First-principles data

C8H10N4O5 (P-1) by r2SCAN+rVV10 => unit cell volume (54 atoms) 485.5 Å³, volume per atom 8.990 Å³
CaW5B18 (P3m1) by r2SCAN => unit cell volume 231.1 Å³, number of formula units Z 1
lutetium(III) selenide (P2_1/m, no. 11) by r2SCAN => cell volume (10 atoms) 249.1 Å³
Ni3Sn (P63/mmc) by PBEsol => unit-cell volume 99.36 Å³, number of formula units Z 2, volume per atom 12.42 Å³
SnZn2Pt5 (Pbam, no. 55) by r2SCAN => unit cell volume (16 atoms) 246.9 Å³
Nb4TiGe3 (I4/mcm, no. 140) by PBEsol => volume of the conventional unit cell (Z = 4) 513.6 Å³
B2NSb (P-6m2, no. 187) by rev-vdW-DF2 => cell volume (4 atoms) 61.57 Å³
Pd8Mn2Te (C2/m, no. 12) by r2SCAN => cell volume 342.3 Å³, number of atoms in the cell 22
BiSc2Te (P-6m2, no. 187) by r2SCAN => volume of the unit cell 107.0 Å³, number of formula units Z 1
UY3Na4Se8 (R-3m, no. 166) by r2SCAN+rVV10 => volume of the unit cell (hexagonal axes) 1227 Å³, number of formula units Z 3
Ca2OsNaO6 (Fm-3m, no. 225) by r2SCAN => volume of the conventional unit cell (Z = 4) 499.2 Å³
Mg2GeO4 (Fd-3m) by r2SCAN => volume of the conventional unit cell (56 atoms) 561.1 Å³
diamond-cubic Ge (Fd-3m) by LDA => unit cell volume (8 atoms) 178.6 Å³
HfNI (R-3m) by r2SCAN+D4 => conventional cell volume (hexagonal axes, Z = 6) 376.2 Å³
Sn3Mg4GeN8 (P1, no. 1) by HSE06 => cell volume 212.4 Å³, number of atoms in the cell 16
WAlLaO6 (P312, no. 149) by HSE06 => unit cell volume 114.9 Å³, number of formula units Z 1, volume per atom 12.77 Å³
Sn2GeSi (P-4m2, no. 115) by BLYP => unit cell volume 125.2 Å³, number of formula units Z 1, volume per atom 31.30 Å³
BiBaS3 (Pm-3m, no. 221) by LAK => cell volume V (5 atoms) 146.2 Å³
TlNpVO6 (C2) by r2SCAN+U => cell volume V 329.6 Å³, number of formula units Z 2, volume per atom 18.31 Å³
TaAsP (P2/c) by r2SCAN => unit cell volume (24 atoms) 408.4 Å³
OsMn (Pm-3m, no. 221) by r2SCAN => volume of the unit cell (2 atoms) 26.90 Å³
spinel cadmium ferrite (Fd-3m, no. 227) by optB88-vdW => unit cell volume 667.5 Å³, number of atoms in the cell 56
PuNi3 (Pm-3m) by HSE12s => unit cell volume (4 atoms) 56.53 Å³, volume per atom 14.13 Å³
GaNi2Pd (P4/mmm, no. 123) by HSE06 (remark: doubtful: it relaxed to a cell whose proportions differ from the given one's by over 8%) => unit cell volume 51.72 Å³, number of atoms in the cell 4
Cd3LiKO4 (Cm, no. 8) by HSE06 => conventional cell volume 275.9 Å³, number of formula units Z 2, volume per atom 15.33 Å³
ZnMgAl4O8 (F-43m, no. 216) by PBE => unit cell volume 545.7 Å³, number of atoms in the cell 56
Ag2RbAs (P4/nmm, no. 129) by r2SCAN+rVV10 => conventional cell volume (Z = 2) 227.0 Å³
AlCaBr6 (Fm-3m, no. 225) by LDA => volume of the conventional unit cell (32 atoms) 1135 Å³, volume per atom 35.47 Å³
MnLiK2H6 (Fm-3m, no. 225) by r2SCAN => unit cell volume (Z = 4) 491.2 Å³
RuNi2Mg2Li3O8 (Cmm2, no. 35) by r2SCAN+U => unit cell volume 288.3 Å³, number of atoms in the cell 32
Zr2Hf2C3N (R-3m, no. 166) by PBE => unit cell volume (hexagonal axes) 302.8 Å³, number of atoms in the cell 24, volume per atom 12.62 Å³
CBrN (R3m, no. 160) by MACE-MPA-0+D3(BJ) (machine-learned potential) => cell volume V (hexagonal axes, 9 atoms) 237.8 Å³